At the HSE06 + SOC level, electrons in Ag3Rh(PO4)2 in C2/m shows a Seebeck coefficient α for a doping density of 1e+18/cm³ at room temperature of -418 uV/K, a Seebeck coefficient α for a doping density of 1e+19/cm³ at room temperature of -227 uV/K, a Seebeck coefficient α for a doping density of 1e+20/cm³ at room temperature of -84 uV/K and a Seebeck coefficient α for a doping density of 1e+21/cm³ at room temperature of -69 uV/K. At the r2SCAN + SOC level, holes in HfTiO4 in I41/a shows a Seebeck coefficient α for a doping density of 1e+18/cm³ at room temperature of 655 uV/K, a Seebeck coefficient α for a doping density of 1e+19/cm³ at room temperature of 457 uV/K, a Seebeck coefficient α for a doping density of 1e+20/cm³ at room temperature of 266 uV/K and a Seebeck coefficient α for a doping density of 1e+21/cm³ at room temperature of 122 uV/K. At the HSE06 + SOC level, holes in half-Heusler YPdSb in F-43m shows a Seebeck coefficient α for a doping density of 1e+18/cm³ at room temperature of 350 uV/K, a Seebeck coefficient α for a doping density of 1e+19/cm³ at room temperature of 169 uV/K and a Seebeck coefficient α for a doping density of 1e+20/cm³ at room temperature of 53 uV/K. According to r2SCAN + SOC, holes in YAsTe in Pnma, No. 62 (remark: The undoped crystal's own electrons and holes change the coefficient by 10 μV/K or more up to 10²¹ per cm³ at 300 K, up to 10²¹ at 600 K and up to 10²¹ at 900 K, and the second set's often at heavier doping and lower temperature too. Those values, of which some even have their sign reversed, hang on the overlap, and on giving electrons and holes the same relaxation time. r2SCAN can close a real gap. HSE06 gives these bands no gap) has a Seebeck coefficient α for a doping density of 1e+18/cm³ at room temperature of -5 uV/K. According to r2SCAN + SOC, conduction electrons in TlBiTe2 in R-3m, No. 166 (remark: The undoped crystal's own electrons and holes change the coefficient by 10 μV/K or more up to 10¹⁹ per cm³ at 300 K, up to 10¹⁹ at 600 K and up to 10²⁰ at 900 K, and the second set's often at heavier doping and lower temperature too. Those values hang on the gap, and on giving electrons and holes the same relaxation time. r2SCAN usually makes a gap too narrow. HSE06 gives these bands a gap of 0.05 eV) has a Seebeck coefficient α for a doping density of 1e+18/cm³ at room temperature of -50 uV/K, a Seebeck coefficient α for a doping density of 1e+19/cm³ at room temperature of -171 uV/K, a Seebeck coefficient α for a doping density of 1e+20/cm³ at room temperature of -76 uV/K and a Seebeck coefficient α for a doping density of 1e+21/cm³ at room temperature of -27 uV/K. According to r2SCAN + SOC, holes in Na4TeO5 in P-1, No. 2 (remark: The holes are so heavy that they may hop rather than move in bands, which the calculation assumes) has a Seebeck coefficient α for a doping density of 1e+18/cm³ at room temperature of 806 uV/K, a Seebeck coefficient α for a doping density of 1e+19/cm³ at room temperature of 607 uV/K, a Seebeck coefficient α for a doping density of 1e+20/cm³ at room temperature of 409 uV/K and a Seebeck coefficient α for a doping density of 1e+21/cm³ at room temperature of 214 uV/K. At the r2SCAN + SOC level, holes in Cu2HgSiSe3S in Cm (remark: The undoped crystal's own electrons and holes change the coefficient by 10 μV/K or more up to 10¹⁹ per cm³ at 600 K and up to 10²⁰ at 900 K, and the second set's often at heavier doping and lower temperature too. Those values, of which some even have their sign reversed, hang on the gap, and on giving electrons and holes the same relaxation time. r2SCAN usually makes a gap too narrow. HSE06 gives these bands a gap of 1.05 eV) shows a Seebeck coefficient α for a doping density of 1e+18/cm³ at room temperature of 539 uV/K, a Seebeck coefficient α for a doping density of 1e+19/cm³ at room temperature of 347 uV/K, a Seebeck coefficient α for a doping density of 1e+20/cm³ at room temperature of 182 uV/K and a Seebeck coefficient α for a doping density of 1e+21/cm³ at room temperature of 82 uV/K. At the r2SCAN + SOC level, electrons in C16H11Cl4CsO6 in P-1 shows a Seebeck coefficient α for a doping density of 1e+18/cm³ at room temperature of -651 uV/K, a Seebeck coefficient α for a doping density of 1e+19/cm³ at room temperature of -453 uV/K, a Seebeck coefficient α for a doping density of 1e+20/cm³ at room temperature of -258 uV/K and a Seebeck coefficient α for a doping density of 1e+21/cm³ at room temperature of -92 uV/K. At the HSE06 + SOC level, holes in Na2SrMg(PO4)2 in C2/c (remark: The holes are so heavy that they may hop rather than move in bands, which the calculation assumes) shows a Seebeck coefficient α for a doping density of 1e+18/cm³ at room temperature of 751 uV/K, a Seebeck coefficient α for a doping density of 1e+19/cm³ at room temperature of 553 uV/K, a Seebeck coefficient α for a doping density of 1e+20/cm³ at room temperature of 356 uV/K and a Seebeck coefficient α for a doping density of 1e+21/cm³ at room temperature of 166 uV/K. According to r2SCAN + SOC, holes in Ca2TeO5 in C2/c, No. 15 has a Seebeck coefficient α for a doping density of 1e+18/cm³ at room temperature of 606 uV/K, a Seebeck coefficient α for a doping density of 1e+19/cm³ at room temperature of 409 uV/K, a Seebeck coefficient α for a doping density of 1e+20/cm³ at room temperature of 218 uV/K and a Seebeck coefficient α for a doping density of 1e+21/cm³ at room temperature of 76 uV/K. At the r2SCAN + SOC level, conduction electrons in SmMgGa in P-62m, No. 189 (remark: The undoped crystal's own electrons and holes change the coefficient by 10 μV/K or more up to 10²¹ per cm³ at 300 K, up to 10²¹ at 600 K and up to 10²¹ at 900 K, and the second set's often at heavier doping and lower temperature too. Those values hang on the overlap, and on giving electrons and holes the same relaxation time. r2SCAN can close a real gap. In the DFT code and without spin-orbit coupling, HSE06 gives these bands no gap) shows a Seebeck coefficient α for a doping density of 1e+18/cm³ at room temperature of -26 uV/K, a Seebeck coefficient α for a doping density of 1e+19/cm³ at room temperature of -27 uV/K, a Seebeck coefficient α for a doping density of 1e+20/cm³ at room temperature of -29 uV/K and a Seebeck coefficient α for a doping density of 1e+21/cm³ at room temperature of -36 uV/K. At the r2SCAN + SOC level, conduction electrons in BaLaCuTe2Se in Cmcm, No. 63 (remark: The undoped crystal's own electrons and holes change the coefficient by 10 μV/K or more up to 10¹⁸ per cm³ at 900 K, and the second set's often at heavier doping and lower temperature too. Those values hang on the gap, and on giving electrons and holes the same relaxation time. r2SCAN usually makes a gap too narrow. HSE06 gives these bands a gap of 1.22 eV) shows a Seebeck coefficient α for a doping density of 1e+18/cm³ at room temperature of -421 uV/K, a Seebeck coefficient α for a doping density of 1e+19/cm³ at room temperature of -229 uV/K and a Seebeck coefficient α for a doping density of 1e+20/cm³ at room temperature of -77 uV/K. According to r2SCAN + SOC, holes in SrYCuSe2S in Cmcm, No. 63 has a Seebeck coefficient α for a doping density of 1e+18/cm³ at room temperature of 491 uV/K, a Seebeck coefficient α for a doping density of 1e+19/cm³ at room temperature of 300 uV/K, a Seebeck coefficient α for a doping density of 1e+20/cm³ at room temperature of 148 uV/K and a Seebeck coefficient α for a doping density of 1e+21/cm³ at room temperature of 62 uV/K. At the HSE06 + SOC level, conduction electrons in CaTi(BO3)2 in R-3, No. 148 (remark: The electrons are so heavy that they may hop rather than move in bands, which the calculation assumes) shows a Seebeck coefficient α for a doping density of 1e+18/cm³ at room temperature of -792 uV/K, a Seebeck coefficient α for a doping density of 1e+19/cm³ at room temperature of -594 uV/K, a Seebeck coefficient α for a doping density of 1e+20/cm³ at room temperature of -396 uV/K and a Seebeck coefficient α for a doping density of 1e+21/cm³ at room temperature of -206 uV/K. At the HSE06 + SOC level, holes in CsLiSO3·2H2O in Cm shows a Seebeck coefficient α for a doping density of 1e+18/cm³ at room temperature of 734 uV/K, a Seebeck coefficient α for a doping density of 1e+19/cm³ at room temperature of 536 uV/K, a Seebeck coefficient α for a doping density of 1e+20/cm³ at room temperature of 340 uV/K and a Seebeck coefficient α for a doping density of 1e+21/cm³ at room temperature of 152 uV/K. At the HSE06 + SOC level, electrons in RbF·H2O in Pnma shows a Seebeck coefficient α for a doping density of 1e+18/cm³ at room temperature of -405 uV/K, a Seebeck coefficient α for a doping density of 1e+19/cm³ at room temperature of -214 uV/K and a Seebeck coefficient α for a doping density of 1e+20/cm³ at room temperature of -69 uV/K. At the r2SCAN + SOC level, conduction electrons in GeAs2Te4 in R-3m, No. 166 (remark: The undoped crystal's own electrons and holes change the coefficient by 10 μV/K or more up to 10¹⁸ per cm³ at 300 K, up to 10¹⁹ at 600 K and up to 10²⁰ at 900 K, and the second set's often at heavier doping and lower temperature too. Those values hang on the gap, and on giving electrons and holes the same relaxation time. r2SCAN usually makes a gap too narrow. HSE06 gives these bands a gap of 0.31 eV) shows a Seebeck coefficient α for a doping density of 1e+18/cm³ at room temperature of -205 uV/K, a Seebeck coefficient α for a doping density of 1e+19/cm³ at room temperature of -237 uV/K, a Seebeck coefficient α for a doping density of 1e+20/cm³ at room temperature of -99 uV/K and a Seebeck coefficient α for a doping density of 1e+21/cm³ at room temperature of -66 uV/K. According to HSE06 + SOC, electrons in Pb4TiO6 in Cc has a Seebeck coefficient α for a doping density of 1e+18/cm³ at room temperature of -561 uV/K, a Seebeck coefficient α for a doping density of 1e+19/cm³ at room temperature of -364 uV/K and a Seebeck coefficient α for a doping density of 1e+20/cm³ at room temperature of -176 uV/K. At the HSE06 + SOC level, electrons in Bi8Te9 in R-3m shows a Seebeck coefficient α for a doping density of 1e+18/cm³ at room temperature of 32 uV/K, a Seebeck coefficient α for a doping density of 1e+19/cm³ at room temperature of 26 uV/K, a Seebeck coefficient α for a doping density of 1e+20/cm³ at room temperature of -60 uV/K and a Seebeck coefficient α for a doping density of 1e+21/cm³ at room temperature of -32 uV/K. At the HSE06 + SOC level, holes in PbF2 in Fm-3m, No. 225 shows a Seebeck coefficient α for a doping density of 1e+18/cm³ at room temperature of 848 uV/K, a Seebeck coefficient α for a doping density of 1e+19/cm³ at room temperature of 649 uV/K, a Seebeck coefficient α for a doping density of 1e+20/cm³ at room temperature of 451 uV/K and a Seebeck coefficient α for a doping density of 1e+21/cm³ at room temperature of 255 uV/K. According to r2SCAN + SOC, holes in Ba2GaSnAs in P21/m (remark: The undoped crystal's own electrons and holes change the coefficient by 10 μV/K or more up to 10¹⁹ per cm³ at 300 K, up to 10²⁰ at 600 K and up to 10²⁰ at 900 K, and the second set's often at heavier doping and lower temperature too. Those values hang on the gap, and on giving electrons and holes the same relaxation time. r2SCAN usually makes a gap too narrow. HSE06 gives these bands a gap of 0.22 eV) has a Seebeck coefficient α for a doping density of 1e+18/cm³ at room temperature of 36 uV/K, a Seebeck coefficient α for a doping density of 1e+19/cm³ at room temperature of 97 uV/K, a Seebeck coefficient α for a doping density of 1e+20/cm³ at room temperature of 63 uV/K and a Seebeck coefficient α for a doping density of 1e+21/cm³ at room temperature of 9 uV/K. According to HSE06 + SOC, conduction electrons in MgSnN2 in Pna2_1, No. 33 has a Seebeck coefficient α for a doping density of 1e+18/cm³ at room temperature of -289 uV/K, a Seebeck coefficient α for a doping density of 1e+19/cm³ at room temperature of -117 uV/K and a Seebeck coefficient α for a doping density of 1e+20/cm³ at room temperature of -31 uV/K. At the HSE06 + SOC level, holes in rhombohedral Bi2Te3 shows a Seebeck coefficient α for a doping density of 1e+18/cm³ at room temperature of 135 uV/K, a Seebeck coefficient α for a doping density of 1e+19/cm³ at room temperature of 239 uV/K, a Seebeck coefficient α for a doping density of 1e+20/cm³ at room temperature of 105 uV/K and a Seebeck coefficient α for a doping density of 1e+21/cm³ at room temperature of 33 uV/K. At the HSE06 + SOC level, holes in Sr3Cu2Sc2O5S2 in I4/mmm, No. 139 shows a Seebeck coefficient α for a doping density of 1e+18/cm³ at room temperature of 620 uV/K, a Seebeck coefficient α for a doping density of 1e+19/cm³ at room temperature of 422 uV/K, a Seebeck coefficient α for a doping density of 1e+20/cm³ at room temperature of 225 uV/K and a Seebeck coefficient α for a doping density of 1e+21/cm³ at room temperature of 50 uV/K. At the r2SCAN + SOC level, conduction electrons in Cu2AlBS4 in I-4, No. 82 shows a Seebeck coefficient α for a doping density of 1e+18/cm³ at room temperature of -402 uV/K, a Seebeck coefficient α for a doping density of 1e+19/cm³ at room temperature of -211 uV/K, a Seebeck coefficient α for a doping density of 1e+20/cm³ at room temperature of -70 uV/K and a Seebeck coefficient α for a doping density of 1e+21/cm³ at room temperature of -48 uV/K. According to HSE06 + SOC, conduction electrons in Na2AuSb in Cmcm, No. 63 has a Seebeck coefficient α for a doping density of 1e+18/cm³ at room temperature of -383 uV/K, a Seebeck coefficient α for a doping density of 1e+19/cm³ at room temperature of -198 uV/K and a Seebeck coefficient α for a doping density of 1e+20/cm³ at room temperature of -68 uV/K. According to r2SCAN + SOC, holes in PtSiS in Pca2_1, No. 29 has a Seebeck coefficient α for a doping density of 1e+18/cm³ at room temperature of 550 uV/K, a Seebeck coefficient α for a doping density of 1e+19/cm³ at room temperature of 357 uV/K, a Seebeck coefficient α for a doping density of 1e+20/cm³ at room temperature of 192 uV/K and a Seebeck coefficient α for a doping density of 1e+21/cm³ at room temperature of 68 uV/K. According to HSE06 hybrid DFT, holes in scheelite-type NdAsO4 has a Seebeck coefficient α for a doping density of 1e+18/cm³ at room temperature of 759 uV/K, a Seebeck coefficient α for a doping density of 1e+19/cm³ at room temperature of 561 uV/K, a Seebeck coefficient α for a doping density of 1e+20/cm³ at room temperature of 364 uV/K and a Seebeck coefficient α for a doping density of 1e+21/cm³ at room temperature of 179 uV/K. According to r2SCAN + SOC, conduction electrons in Ba8HfTi7O24 in I4mm, No. 107 has a Seebeck coefficient α for a doping density of 1e+18/cm³ at room temperature of -528 uV/K, a Seebeck coefficient α for a doping density of 1e+19/cm³ at room temperature of -330 uV/K, a Seebeck coefficient α for a doping density of 1e+20/cm³ at room temperature of -135 uV/K and a Seebeck coefficient α for a doping density of 1e+21/cm³ at room temperature of -20 uV/K. At the HSE06 + SOC level, conduction electrons in Sr6Te3SeS2 in C2/m, No. 12 shows a Seebeck coefficient α for a doping density of 1e+18/cm³ at room temperature of -486 uV/K, a Seebeck coefficient α for a doping density of 1e+19/cm³ at room temperature of -291 uV/K, a Seebeck coefficient α for a doping density of 1e+20/cm³ at room temperature of -118 uV/K and a Seebeck coefficient α for a doping density of 1e+21/cm³ at room temperature of -25 uV/K. According to r2SCAN + SOC, holes in Hf2Ni2AlSb in I-42d, No. 122 (remark: The undoped crystal's own electrons and holes change the coefficient by 10 μV/K or more up to 10¹⁹ per cm³ at 600 K and up to 10²⁰ at 900 K, and the second set's often at heavier doping and lower temperature too. Those values, of which some even have their sign reversed, hang on the gap, and on giving electrons and holes the same relaxation time. HSE06 gives these bands a gap of 0.59 eV) has a Seebeck coefficient α for a doping density of 1e+18/cm³ at room temperature of 668 uV/K, a Seebeck coefficient α for a doping density of 1e+19/cm³ at room temperature of 470 uV/K, a Seebeck coefficient α for a doping density of 1e+20/cm³ at room temperature of 277 uV/K and a Seebeck coefficient α for a doping density of 1e+21/cm³ at room temperature of 114 uV/K. At the HSE06 + SOC level, holes in C3H11AlOSi in C2/c, No. 15 (remark: The holes are so heavy that they may hop rather than move in bands, which the calculation assumes) shows a Seebeck coefficient α for a doping density of 1e+18/cm³ at room temperature of 721 uV/K, a Seebeck coefficient α for a doping density of 1e+19/cm³ at room temperature of 523 uV/K, a Seebeck coefficient α for a doping density of 1e+20/cm³ at room temperature of 323 uV/K and a Seebeck coefficient α for a doping density of 1e+21/cm³ at room temperature of 114 uV/K.